Compound & Symmetry & Theory & Result \\
\hline
CaScSb2 & I4/mmm & LDA & unit cell volume (Z = 4) 421.2 Å³ \\
AgBi2Te4 & Pm & r2SCAN+rVV10 & unit cell volume (Z = 8) 1777 Å³; volume per atom 31.73 Å³ \\
Ir3RhAl4 & P2/m & r2SCAN & unit cell volume (8 atoms) 110.3 Å³ \\
Rb2InBiI6 & R3 & MACE-MPA-0 (machine-learned potential) & cell volume (hexagonal axes) 1524 Å³; number of atoms in the cell 30 \\
CoS & F-43m & r2SCAN+rVV10 & unit-cell volume (8 atoms) 139.2 Å³ \\
SnCuGe & F-43m & AM05 & unit-cell volume (12 atoms) 233.7 Å³; volume per atom 19.47 Å³ \\
Sc2ZnSi & P4/mmm & SevenNet-l3i5 (machine-learned potential) & volume of the unit cell (4 atoms) 71.26 Å³; volume per atom 17.82 Å³ \\
HfNi4Pt & F-43m & SevenNet-l3i5 (machine-learned potential) & unit-cell volume (Z = 4) 307.3 Å³ \\
wurtzite InSb & - & LDA & unit cell volume 135.0 Å³; number of formula units Z 2 \\
LiIrGa2 & Fm-3m & MACE-MPA-0 (machine-learned potential) & conventional cell volume 223.5 Å³; number of atoms in the cell 16 \\
InAl2As3 & P3m1 & PBEsol & unit-cell volume 147.4 Å³; number of atoms in the cell 6; volume per atom 24.57 Å³ \\
Sr3Cd2P4 & C2/m & r2SCAN+D3(BJ)-ATM & unit cell volume 440.6 Å³; number of atoms in the cell 18 \\
Li3(BF4)F2 & C2 & HSE06 & unit cell volume 239.8 Å³; number of atoms in the cell 20 \\
KLaNb2O6 & I-42m & SevenNet-l3i5 (machine-learned potential) & unit cell volume 268.4 Å³; number of formula units Z 2 \\
LiRuO3 & R3c & HSE06 & unit cell volume (hexagonal axes) 286.5 Å³; number of atoms in the cell 30; volume per atom 9.550 Å³ \\
Na2NbN2 & R-3m & r2SCAN+rVV10 & unit cell volume (hexagonal axes, Z = 3) 228.3 Å³ \\
RbN2 & Immm & r2SCAN & cell volume 130.2 Å³; number of atoms in the cell 6; volume per atom 21.70 Å³ \\
LiAlO2 & C2/c & r2SCAN & volume of the conventional unit cell (Z = 8) 249.6 Å³ \\
Na2PdI2Br4 & I4/mmm & PBEsol & unit-cell volume 550.8 Å³; number of formula units Z 2; volume per atom 30.60 Å³ \\
SrPdIn4 & Cmcm & HSE12s & unit cell volume (Z = 4) 595.9 Å³; volume per atom 24.83 Å³ \\
SbAlO2S & P4mm & r2SCAN & volume of the conventional unit cell 73.41 Å³; number of atoms in the cell 5; volume per atom 14.68 Å³ \\
Pt2Ag3 & Immm & PBEsol & cell volume (Z = 2) 158.6 Å³; volume per atom 15.86 Å³ \\
Rb2GeCl2F4 & I4/mmm & HSE06 & unit cell volume (18 atoms) 394.2 Å³ \\
rocksalt InN & Fm-3m & PBEsol & cell volume V 100.4 Å³; number of atoms in the cell 8; volume per atom 12.55 Å³ \\
Ba2Sr5Ca4 & C2/m & r2SCAN & cell volume V (Z = 2) 1155 Å³ \\
LiYS2 & R-3m & PBE & cell volume V (hexagonal axes) 244.9 Å³; number of formula units Z 3 \\
C20H20N2NiO10 & P-1 & r2SCAN+rVV10 & unit-cell volume (53 atoms) 472.2 Å³ \\
K2AuCuSe2 & C2/m & LDA & unit cell volume (Z = 2) 342.5 Å³ \\
Li4CoFe3O8 & Pmma & r2SCAN & conventional cell volume 280.0 Å³; number of atoms in the cell 32 \\
LuMnPO & Pmc21 & r2SCAN & unit cell volume 139.6 Å³; number of atoms in the cell 8 \\
Ca5(BO3)3F & Cm & BEEF-vdW & volume of the conventional unit cell 471.6 Å³; number of formula units Z 2; volume per atom 13.10 Å³ \\
LuMoO4(IO3) & P-1 & r2SCAN+D4 & cell volume 335.6 Å³; number of atoms in the cell 20 \\